Calculated properties

crystal, symmetry, case, theory, result
CaRh2O4, Pnma, at 300 K, DFT-r2SCAN, lattice contribution to the thermal conductivity parallel to a 7.5 W m⁻¹ K⁻¹; κph ∥ b 26 W m⁻¹ K⁻¹; phonon thermal conductivity parallel to c 11 W m⁻¹ K⁻¹
tetragonal Ta3 W1, No. 123, -, DFT-r2SCAN, plasma energy ħω_p along a 8.1 eV; c-axis plasma frequency 8.4 eV
Cu2CdSiSe2S2, C2, Se vacancy, r2SCAN with HSE06 band edges, unpaired electron count at charge +2 0.00; unpaired electron count at charge 0 0.00; unpaired electron count at charge -1 1
CoGa2O4, Fd-3m, -, "HSE06, on the structure from r2SCAN+U", electronic dielectric constant 3.80